We ran PBEsol+DMFT on GaCdTiMg (space group No. 47) (biaxial ε∥ = -1.5%, (010) plane) and found that its electronic specific heat coefficient is 6.080 mJ/(mol K²).
We ran PBEsol+DMFT on Pt₂Fe₂V (space group No. 12) and found that its electronic specific heat coefficient is 51.20 mJ/(mol K²).
We ran PBEsol+DMFT on Mn₃N (space group No. 182) (remark: not the ground state) and found that its electronic specific heat coefficient is 40.52 mJ/(mol K²).
We ran PBEsol+DMFT on Zr₂TiV₂N₅ (space group No. 160) and found that its electronic specific heat coefficient is 41.57 mJ/(mol K²).
We ran PBEsol+DMFT on dititanium nitride (Ti2N) (space group No. 164) and found that its electronic specific heat coefficient is 11.058 mJ/(mol K²).
When RuTa (space group No. 123) is calculated with PBEsol+DMFT, the electronic specific heat coefficient is 4.982 mJ/(mol K²).
When Ru₅CoTa₂ (space group No. 139) is calculated with PBEsol+DMFT, the electronic specific heat coefficient is 27.424 mJ/(mol K²).
When Ga₂Ni₃IrCo₂ (space group No. 115) (biaxial ε∥ = +0.75%, (001) plane) is calculated with PBEsol+DMFT, the electronic specific heat coefficient is 99.68 mJ/(mol K²).
When CoPtSe4 (space group P2/m) (+3% uniaxial strain along [010]) is calculated with PBEsol+DMFT, the electronic specific heat coefficient is 4.458 mJ/(mol K²).
When a (100) slab of Co₂SrPAs (space group No. 107) (7.6-Å-thick slab) is calculated with PBEsol+DMFT, the electronic specific heat coefficient is 13.390 mJ/(mol K²).
When LiRh₂Ti (space group No. 123) is calculated with PBEsol+DMFT, the electronic specific heat coefficient is 4.380 mJ/(mol K²).
When InNbTi₂ (space group No. 225) is calculated with PBEsol+DMFT, the electronic specific heat coefficient is 9.364 mJ/(mol K²).
When Ni₅PTe₂ (space group No. 139) is calculated with PBEsol+DMFT, the electronic specific heat coefficient is 13.768 mJ/(mol K²).
We ran PBEsol+DMFT on the (111) surface of Rh3Ni (space group Pm-3m) (4.3 Å film) and found that its electronic specific heat coefficient is 43.60 mJ/(mol K²).
When VTa₃N₃ (space group No. 42) is calculated with PBEsol+DMFT, the electronic specific heat coefficient is 14.546 mJ/(mol K²).
We ran PBEsol+DMFT on Ga₄Co₄Fe₄NbTa₃ (space group No. 215) (under 4 GPa pressure) and found that its electronic specific heat coefficient is 90.30 mJ/(mol K²).